r2SCAN gives SrLaC4 (I4_1/amd) a cell volume V of 426.5 Å³ and a number of formula units Z of 4.

r2SCAN gives Ba2B6O11 (Pnn2) a cell volume V (38 atoms) of 444.2 Å³.

PBE+D3(BJ) predicts that Au3CuSn4 (P2/m) has a cell volume V of 173.5 Å³ and a number of formula units Z of 1.

HISS predicts that K2SnSeTe (P2_1/m) has a cell volume V of 394.6 Å³, a number of atoms in the cell of 10 and a volume per atom of 39.46 Å³.

PBEsol gives RhAu8 (I4/mmm) a cell volume V of 303.6 Å³ and a number of atoms in the cell of 18.

PBEsol predicts that WMoRu5Ir (Amm2) has a cell volume V (Z = 2) of 222.1 Å³.

r2SCAN+U predicts that V3O4F2 (P-1) has a cell volume V of 190.3 Å³, a number of atoms in the cell of 18 and a volume per atom of 10.57 Å³.

r2SCAN predicts that Y3Mg3Al2Si (P-6) has a cell volume V (Z = 1) of 205.8 Å³ and a volume per atom of 22.87 Å³.

r2SCAN predicts that Sr2BiNbO6 (P4mm) has a cell volume V (10 atoms) of 163.0 Å³.

PBEsol gives LaBiGa2O6 (P4/mmm) a cell volume V (10 atoms) of 117.7 Å³.

LDA predicts that metacinnabar (mercuric sulfide) has a cell volume V of 197.2 Å³ and a number of formula units Z of 4.

r2SCAN gives KNi2Te2 (I4/mmm) a cell volume V (10 atoms) of 240.4 Å³.